First-principles data

Compound & Symmetry & Functional & Remark & Result \\
\hline
Ac$_{2}$MnMoO$_{6}$ & P2$_{1}$/c & r²SCAN & - & conventional cell volume (Z = 2) 273.8 Å³ \\
KY$_{3}$Zn$_{4}$Te$_{2}$ & R$\bar{3}$m & r²SCAN & - & conventional cell volume (hexagonal axes) 785.7 Å³; number of formula units Z 3; volume per atom 26.19 Å³ \\
TaMoO4 & P-421m & PET-OMat-S (machine-learned potential) & doubtful: it relaxed to a cell whose proportions differ from the given one's by over 8% & conventional cell volume (12 atoms) 149.1 Å³ \\
SrSn$_{2}$ & P$\bar{3}$m1 & LDA & - & conventional cell volume (Z = 1) 92.41 Å³ \\
Cu4In3Bi & Cm & PBEsol & - & conventional cell volume 300.1 Å³; number of formula units Z 2 \\
Ir2Zn3Sn5 & P1 & r²SCAN & - & conventional cell volume 220.4 Å³; number of atoms in the cell 10; volume per atom 22.04 Å³ \\
Pd2ZrSn & Fm-3m & r²SCAN & - & conventional cell volume 286.6 Å³; number of atoms in the cell 16 \\
NpNi2Si2 & I4/mmm & PBEsol & - & conventional cell volume (Z = 2) 143.9 Å³ \\
Pt$_{3}$SnO$_{8}$ & P2$_{1}$/c & r2SCANh & - & conventional cell volume 262.6 Å³; number of atoms in the cell 24 \\
V$_{4}$C$_{3}$ & C2/c & r²SCAN & - & conventional cell volume 279.4 Å³; number of formula units Z 4 \\
Sr$_{3}$Ga$_{2}$As$_{4}$ & C2/m & PBEsol & - & conventional cell volume 463.6 Å³; number of formula units Z 2 \\
RhTaMoO$_{7}$ & P2$_{1}$/c & r2SCAN+rVV10 & - & conventional cell volume 452.0 Å³; number of formula units Z 4 \\
Ag$_{2}$Se & Pnma & PBEsol & - & conventional cell volume (12 atoms) 233.0 Å³ \\
SrTiO3 & R3c & r²SCAN & - & conventional cell volume (hexagonal axes) 358.6 Å³; number of atoms in the cell 30 \\
La$_{3}$RhAl$_{3}$Sn$_{2}$ & P$\bar{6}$2m & r²SCAN & - & conventional cell volume 222.8 Å³; number of formula units Z 1 \\
PbBiCu$_{3}$O$_{4}$ & P2/c & HSE06 & - & conventional cell volume 302.6 Å³; number of atoms in the cell 18 \\
Mg2H(BH4)3 & C2 & r²SCAN & - & conventional cell volume (36 atoms) 536.4 Å³ \\
Sr$_{2}$ZrPdO$_{6}$ & Fm$\bar{3}$m & r2SCAN+D3(BJ) & - & conventional cell volume 515.8 Å³; number of atoms in the cell 40 \\
Sr2Cu2SnSe5 & C2/m & PBEsol & - & conventional cell volume 459.3 Å³; number of formula units Z 2 \\
Ga$_{2}$Al$_{2}$PSb$_{3}$ & Pm & PBEsol & - & conventional cell volume 213.0 Å³; number of formula units Z 1 \\
Ga2NP & P3m1 & PBE & - & conventional cell volume 64.57 Å³; number of atoms in the cell 4 \\
La$_{3}$ZnO$_{6}$ & Cmc2$_{1}$ & r²SCAN & - & conventional cell volume 637.6 Å³; number of formula units Z 4; volume per atom 15.94 Å³ \\
ordered Cd$_{0.5}$Mg$_{0.5}$S & R3m & r2SCAN+SOC & - & conventional cell volume (hexagonal axes) 576.5 Å³; number of atoms in the cell 24; volume per atom 24.02 Å³ \\
RuNi$_{2}$AgCu$_{4}$ & R$\bar{3}$m & PBEsol & - & conventional cell volume (hexagonal axes, Z = 3) 290.7 Å³ \\